Calculated properties

Crystal  Symmetry  Theory  Remark  Result
Cd2 Hg1 Mg1 Se4  I-42m  r²SCAN+rVV10  -  energy above the ground-state hull 18 meV per atom; cohesion energy 2.78 eV atom⁻¹; mass density 5.70 g cm⁻³; formation enthalpy with spin-orbit coupling -0.778 eV atom⁻¹
Rb2InI3  C2/m  r²SCAN+rVV10  -  energy above the ground-state hull 31 meV per atom; cohesion energy 2.73 eV atom⁻¹; mass density 3.99 g cm⁻³; formation enthalpy with spin-orbit coupling -1.268 eV atom⁻¹
C6H12MnN8O2  C2/c  r²SCAN+rVV10  -  energy above the ground-state hull 247 meV per atom; cohesion energy 4.40 eV atom⁻¹; mass density 1.72 g cm⁻³
potassium trifluoroargentate(II)  Pnma  r²SCAN  -  energy above the ground-state hull 0.0 meV per atom; mass density 4.23 g cm⁻³
Mn1 Ni1 O8 Se2  P-3m1  r²SCAN+U  -  energy above the ground-state hull 136 meV per atom; mass density 4.30 g cm⁻³
Cs8 Fe2 O7  P21/c  r²SCAN+U  -  energy above the ground-state hull 0.0 meV per atom; mass density 5.09 g cm⁻³
Mg30 Nb1 O32 V1  P4/mmm  r²SCAN+U  -  energy above the ground-state hull 50 meV per atom; mass density 3.80 g cm⁻³
Ca3 Na2 O6 Pu1  C2/m  r²SCAN+U  -  energy above the ground-state hull 0.0 meV per atom; mass density 5.12 g cm⁻³
C13H16N4O3  P-1  r²SCAN+rVV10  -  energy above the ground-state hull 218 meV per atom; cohesion energy 4.79 eV atom⁻¹; mass density 1.44 g cm⁻³
Br6 Hg1 Os1  C2/c  r²SCAN+rVV10  -  energy above the ground-state hull 26 meV per atom; cohesion energy 2.59 eV atom⁻¹; mass density 5.94 g cm⁻³; formation enthalpy with spin-orbit coupling -0.314 eV atom⁻¹
F8 Ge1 Ra2  C2/m  r²SCAN  -  energy above the ground-state hull 15 meV per atom; cohesion energy 4.79 eV atom⁻¹; mass density 6.27 g cm⁻³; formation enthalpy with spin-orbit coupling -3.530 eV atom⁻¹
Cd1 La2 O6 Pd1  P21/c  r²SCAN  -  energy above the ground-state hull 0.0 meV per atom; cohesion energy 5.34 eV atom⁻¹; mass density 7.26 g cm⁻³
In1 K1 S4 Sc2  P-6m2  r²SCAN  -  energy above the ground-state hull 35 meV per atom; cohesion energy 4.66 eV atom⁻¹; mass density 3.39 g cm⁻³
Br1 I2 Li1 Na2  Cmc21  r²SCAN+rVV10  -  energy above the ground-state hull 32 meV per atom; cohesion energy 2.91 eV atom⁻¹; mass density 3.57 g cm⁻³; formation enthalpy with spin-orbit coupling -1.517 eV atom⁻¹
Ca1 Cl3 H4 N1  Pmc21  r²SCAN  -  energy above the ground-state hull 0.0 meV per atom; cohesion energy 3.60 eV atom⁻¹; mass density 1.84 g cm⁻³
Cs3 La2 S6 Sm1  C2/m  r²SCAN+rVV10  4f levels left out  energy above the ground-state hull 4 meV per atom; mass density 4.48 g cm⁻³